First-principles data

Q: What does r2SCAN+rVV10 shifted to the HSE06 gap give for orthorhombic CsAg₂SbSe₄ (I222)?
A: The static refractive index n(0) is 2.48, the high-frequency dielectric constant ε∞ is 6.13, the index of refraction n for 589 nm light is 2.81, the zero-frequency electronic birefringence Δn(0) is 0.167, the 589 nm birefringence is 0.193 and the direct-transition absorption onset at α = 1 × 10⁴ cm⁻¹ is 2.16 eV.

Q: What does r2SCAN+U+rVV10 shifted to the HSE06 gap give for monoclinic CsMgNiCl₆ (C2)?
A: The static refractive index n(0) is 1.96, the high-frequency dielectric constant ε∞ is 3.84, the index of refraction n for 589 nm light is 1.25, the zero-frequency electronic birefringence Δn(0) is 0.452, the 589 nm birefringence is 0.639 and the direct-transition absorption onset at α = 1 × 10⁴ cm⁻¹ is 1.51 eV.

Q: What does r2SCAN+U shifted to the HSE06 gap give for Li2MnGeO4 (Pmn21)?
A: The static refractive index n(0) is 1.74, the high-frequency dielectric constant ε∞ is 3.03, the index of refraction n for 589 nm light is 1.77, the zero-frequency electronic birefringence Δn(0) is 0.015, the 589 nm birefringence is 0.017 and the Abbe number is 40.

Q: What does r2SCAN shifted to the HSE06 gap give for monoclinic KLiRhF₅ (C2/c)?
A: The static refractive index n(0) is 1.57, the high-frequency dielectric constant ε∞ is 2.46, the index of refraction n for 589 nm light is 1.60, the zero-frequency electronic birefringence Δn(0) is 0.084, the 589 nm birefringence is 0.118 and the Abbe number is 27.